DFT results

triclinic Cs2Ta(O2)F5 (P1, #1) by r²SCAN+rVV10 => volume 18.1 Å³ per atom
tetragonal MoPt2Ni (P4/mmm, #123) by OFR2 => calculated band gap 0.00 eV
3C-SiC (F-43m), W on C's site by DD-RSH-CAM => transition level above valence band (+2/+1) 1.51 eV, transition level below conduction band (+2/+1) 0.95 eV
hexagonal TlSbO3 (P6322, #182) by r²SCAN+rVV10 => lattice thermal conductivity along a at 300 K by the Boltzmann equation in r2SCAN 4.59 W/(m K), lattice thermal conductivity along b at 300 K by the Boltzmann equation in r2SCAN 4.59 W/(m K), lattice thermal conductivity along c at 300 K by the Boltzmann equation in r2SCAN 0.63 W/(m K), free path beyond which half of the heat is carried at 300 K by the Boltzmann equation in r2SCAN 8.9 nm, mean lattice thermal conductivity with one isotope of each element at 300 K by the Boltzmann equation in r2SCAN 3.30 W/(m K), share of the heat-carrying phonons' scattering that is by four-phonon collisions at 300 K by the Boltzmann equation in r2SCAN 9.0 %
orthorhombic KTl2CaCl5 (Cmc21, #36) by r²SCAN+rVV10 => mean Bader charge (K) 0.85 e, mean Bader charge (Tl) 0.74 e, mean Bader charge (Ca) 1.60 e, mean Bader charge (Cl) -0.79 e
orthorhombic RuRh2Al8 (Immm, #71) by DFT (r2SCAN) => permittivity at 633 nm (ε1) 11, permittivity at 633 nm (ε2) 12
monoclinic LaMoBO6 (P21, #4) by DFT (r2SCAN) => electrons per atom (filled shells, B 2p) 1.1, band centre from the valence band top (filled shells, B 2p) -5.06 eV, electrons per atom (filled shells, O 2p) 4.8, band centre from the valence band top (filled shells, O 2p) -2.11 eV
monoclinic C14H19N3 (P21, #4) by r²SCAN+rVV10 => elastic constant (C11) 17.3 GPa, elastic constant (C12) 7.4 GPa, elastic constant (C13) 8.1 GPa, elastic constant (C22) 21.3 GPa, elastic constant (C23) 3.8 GPa, elastic constant (C33) 28.4 GPa
triclinic Li2C6H4O8S2·4H2O (P-1, #2) by r²SCAN+rVV10 => net moment 0.00 μB per atom
Sc2TiNbN4 (P2/m) by DFT (r2SCAN) => shear modulus 178 GPa, Young's modulus 436 GPa, Poisson ratio 0.22, density 5.61 g/cm³, hydrostatic bulk modulus 262 GPa, universal anisotropy index 0.11
Na2TcI6 (R-3) by r²SCAN+rVV10 shifted to the HSE06 gap => refractive index at 589 nm (across c) 3.16, refractive index at 589 nm (along c) 3.45
tetragonal Ta7Mo(100) (I4/mmm, #139), 4.6 Å thick film by SevenNet-0 (machine-learned potential) => surface energy 2.23 J/m²